| Formula | System | Method | Remark | Shift of the electron barrier (doped less clean) [eV] |
|---|---|---|---|---|
| Sn in place of Si at the interface of PtSi(001) on Si(001) | 0.84×10¹⁴ per cm² | r²SCAN | the Fermi level reaches a band edge; an idealized interface; this method failed its lab check | -0.01 |
| Al in place of Si at the interface of MoSi2(110) on Si(111) | 0.49×10¹⁴ per cm² | r²SCAN | an idealized interface; this method failed its lab check | 0.04 |
| Ga_Si at the Ti₃SiC₂(0001)/4H-SiC(0001) interface | 3.05×10¹⁴ per cm² | HSE | a lone dopant may differ; an idealized interface; the same calculation in r2SCAN failed its lab check on Si and Ge | 0.38 |
| As_Si substitutional impurity at the HfSi₂(010)∥Si(001) interface | 1.69×10¹⁴ per cm² | r²SCAN | an idealized interface; this method failed its lab check | -0.05 |
| Zn-for-Ga substitution at the Pt/GaN interface, Pt(001) on GaN(0001) | 1.42×10¹⁴ per cm² | HSE | a coarse k-mesh; a lone dopant may differ; an idealized interface; the same calculation in r2SCAN failed its lab check on Si and Ge | 0.19 |
| O interstitial at the A-type CoSi₂(111)/Si(111) interface | 0.65×10¹⁴ per cm² | r²SCAN | an idealized interface; this method failed its lab check | -0.04 |